Calculations on Y2RhSi3 (P63/mmc) with r2SCAN yield an energy below which phonons contribute half of the electrical resistivity at 77 K of 17 meV.
With PBEsol + SOC, we obtain for InLuPt (P-62m) an energy below which phonons contribute half of the electrical resistivity at 77 K of 9.9 meV.
Calculations on Ga3Rh2Ru (P4/mmm) with r2SCAN yield an energy below which phonons contribute half of the electrical resistivity at 77 K of 13 meV.